First-principles data

Task: estimate the r2SCAN+D3(BJ) result for a 2D form of NbS2H (bilayer, 180° twist, S on top of S).
Answer: binding energy per unit area between the two layers 0.274 J/m2

Task: estimate the rev-vdW-DF2 result for a 2D form of Sb2S2Te (2L, parallel, top-layer S over bottom-layer Te).
Answer: binding energy per unit area between the two layers 0.327 J/m2

Task: estimate the MACE-MPA-0+D3(BJ) (machine-learned potential) result for a 2D form of GeP (bilayer, parallel stacking, P above subsurface P).
Answer: binding energy per unit area between the two layers 0.616 J/m2